Calculated properties

Calculations on hexagonal In₂NbMoS₄ (space group P6̄m2, hexagonal) (wavelength: 633, thickness: 10) with r2SCAN yield a yellowness b* of -13, a chroma C* of 13, a share of sunlight that a flat surface absorbs of 51 %, a transmittance of daylight through a film 10 nm thick of 47 %, a width of the hyperbolic range of photon energy of 0.33 eV and a contrast of the reflectance between polarisations at 633 nm of 4 points. With PBEsol, we obtain for tetragonal BaCu₂Al₂ (space group I4/mmm, tetragonal) (wavelength: 555, thickness: 10) a yellowness b* of 1, a chroma C* of 1, a share of sunlight that a flat surface absorbs of 34 %, a transmittance of daylight through a film 10 nm thick of 26 %, a width of the hyperbolic range of photon energy of 0.00 eV and a contrast of the reflectance between polarisations at 555 nm of 12 points. With r2SCAN, we obtain for Chevrel-phase KMo₆S₈ (wavelength: 555, thickness: 200) a yellowness b* of 2, a chroma C* of 3, a share of sunlight that a flat surface absorbs of 65 %, a transmittance of daylight through a film 200 nm thick of 1 %, a width of the hyperbolic range of photon energy of 0.00 eV and a contrast of the reflectance between polarisations at 555 nm of 0 points. Calculations on rhombohedral Rb₂C₆H (space group R3̄m, rhombohedral) (wavelength: 1064, thickness: 10) with PBE yield a yellowness b* of 56, a chroma C* of 64, a share of sunlight that a flat surface absorbs of 54 %, a transmittance of daylight through a film 10 nm thick of 97 %, a width of the hyperbolic range of photon energy of 1.28 eV and a contrast of the reflectance between polarisations at 1064 nm of 84 points.